Computed values

[DFT-HSE06] hexagonal YScO3 (yttrium scandate) (P63cm, No. 185), (11-20) facet, terminated by Sc3O6 over Y6O6, from the bulk band edges: surface ionisation energy = 6.54 eV
[r²SCAN+rVV10] orthorhombic CdSiP2 (cadmium silicon phosphide) (Pca21, No. 29), (010) facet: surface ionisation energy = 5.78 eV
[DFT-HSE06] KSrPO4 (Pnma), (101) surface, ending in 2 O over K, from the bulk band edges: surface ionisation energy = 6.58 eV
[DFT-HSE06] Na4MoO2N2 (P-1), (011) surface, ending in Na over Na and N, from the bulk band edges: surface ionisation energy = 3.99 eV
[DFT-HSE06] Cu2SiSe3 (Cmc21), (110) surface, ending in CuSiSe2 over Cu2Se2, from the bulk band edges: surface ionisation energy = 5.63 eV
[DFT-HSE06] monoclinic Ca2ScRuO6 (calcium scandium ruthenium oxide) (P21/c, No. 14), (10-1) facet, terminated by O over O and O, from the bulk band edges: surface ionisation energy = 6.43 eV
[DFT-HSE06] trigonal Y2O2(CN2) (yttrium dioxymonocyanamide) (P-3m1, No. 164), (01-11) facet, terminated by O over N, from the bulk band edges: surface ionisation energy = 6.42 eV
[DFT-HSE06] bowieite (rhodium sesquisulfide), (010) facet, terminated by S over 2 S, from the bulk band edges: surface ionisation energy = 6.24 eV